DFT results

[PET-OMAD-S (machine-learned potential)] Hf4Si3Ge (P2/m): volume of the conventional unit cell (8 atoms) = 139.9 Å³, volume per atom = 17.49 Å³
[MS2] HfCu2Si2 (I4/mmm): volume of the conventional unit cell (10 atoms) = 138.3 Å³, volume per atom = 13.83 Å³
[r2SCAN] Eu2RuH6 (Fm-3m): volume of the conventional unit cell = 416.9 Å³, number of formula units Z = 4, volume per atom = 11.58 Å³
[MACE-MPA-0 (machine-learned potential)] SnAs3 (Pmm2) (remark: doubtful: it relaxed to a cell whose proportions differ from the given one's by over 8%): volume of the conventional unit cell = 95.62 Å³, number of atoms in the cell = 4
[MACE-MPA-0 (machine-learned potential)] RbPS2 (Cc): volume of the conventional unit cell (Z = 4) = 512.0 Å³
[GFN1-xTB (tight binding)] NbMo3Se8 (P-6m2): volume of the conventional unit cell = 232.6 Å³, number of atoms in the cell = 12, volume per atom = 19.38 Å³
[MACE-MPA-0 (machine-learned potential)] InTe (I4/mcm): volume of the conventional unit cell = 541.7 Å³, number of atoms in the cell = 16
[PW91] Mo (Im-3m): volume of the conventional unit cell = 31.55 Å³, number of atoms in the cell = 2